Formula	Symmetry	Theory	Result
IrPdB	P21/m	r2SCAN meta-GGA	V_zz at the Pd nucleus 3.11 ×10²¹ V/m²; Pd quadrupolar coupling magnitude 49.6 MHz; frequency of the uppermost Pd NQR line 13.7 MHz; V_zz at the B nucleus 0.56 ×10²¹ V/m²; EFG asymmetry parameter η at the B site 0.77
BaY2Si2S8	Cc	r2SCAN meta-GGA	V_zz at the Ba nucleus 5.78 ×10²¹ V/m²; EFG asymmetry parameter η at the Ba site 0.49; Ba quadrupolar coupling magnitude 33.0 MHz; frequency of the uppermost Ba NQR line 17.1 MHz
CsIClF	R3m	r2SCAN+rVV10	V_zz at the F nucleus 16.8 ×10²¹ V/m²; EFG asymmetry parameter η at the F site 0.00
TlOs(SO4)2	C2/m	r2SCAN meta-GGA	V_zz at the Tl nucleus -6.52 ×10²¹ V/m²; EFG asymmetry parameter η at the Tl site 0.53; V_zz at the S nucleus -2.86 ×10²¹ V/m²; S quadrupolar coupling magnitude 4.81 MHz; frequency of the uppermost S NQR line 2.41 MHz
La3TaN4	Pmn21	r2SCAN meta-GGA	V_zz at the Ta nucleus 25.4 ×10²¹ V/m²; EFG asymmetry parameter η at the Ta site 0.11; Ta quadrupolar coupling magnitude 1946 MHz; frequency of the uppermost Ta NQR line 417 MHz
C12H12Cl6Cu2Zr	P21/m	r2SCAN+rVV10	V_zz at the Zr nucleus 1.68 ×10²¹ V/m²; EFG asymmetry parameter η at the Zr site 0.92; Zr quadrupolar coupling magnitude 7.16 MHz; frequency of the uppermost Zr NQR line 1.92 MHz
V2Ir2Pd	P4/mbm	r2SCAN meta-GGA	V_zz at the V nucleus 4.78 ×10²¹ V/m²; EFG asymmetry parameter η at the V site 0.42; V quadrupolar coupling magnitude 6.01 MHz; frequency of the uppermost V NQR line 1.26 MHz
C2HN3PbS	Pbca	r2SCAN+rVV10	V_zz at the Pb nucleus -10.1 ×10²¹ V/m²; EFG asymmetry parameter η at the Pb site 0.26; V_zz at the H nucleus 2.88 ×10²¹ V/m²; EFG asymmetry parameter η at the H site 0.07; H quadrupolar coupling magnitude 0.199 MHz; frequency of the uppermost H NQR line 0.153 MHz
LaCo3Ge2	P63/mmc	r2SCAN meta-GGA	V_zz at the La nucleus -3.97 ×10²¹ V/m²; EFG asymmetry parameter η at the La site 0.00; La quadrupolar coupling magnitude 19.8 MHz; frequency of the uppermost La NQR line 4.24 MHz; V_zz at the Ge nucleus -2.32 ×10²¹ V/m²; EFG asymmetry parameter η at the Ge site 0.00
LaRh5	Imma	r2SCAN meta-GGA	V_zz at the La nucleus 7.44 ×10²¹ V/m²; EFG asymmetry parameter η at the La site 0.22; La quadrupolar coupling magnitude 37.1 MHz; frequency of the uppermost La NQR line 7.90 MHz
CoNi9Rh2	P4/mmm	r2SCAN meta-GGA	V_zz at the Co nucleus 4.90 ×10²¹ V/m²; EFG asymmetry parameter η at the Co site 0.00; Co quadrupolar coupling magnitude 49.8 MHz; frequency of the uppermost Co NQR line 10.7 MHz; V_zz at the Rh nucleus -0.41 ×10²¹ V/m²; EFG asymmetry parameter η at the Rh site 0.00
TiPd5Au2	I4/mmm	r2SCAN meta-GGA	V_zz at the Ti nucleus -0.56 ×10²¹ V/m²; EFG asymmetry parameter η at the Ti site 0.00; Ti quadrupolar coupling magnitude 3.33 MHz; frequency of the uppermost Ti NQR line 0.714 MHz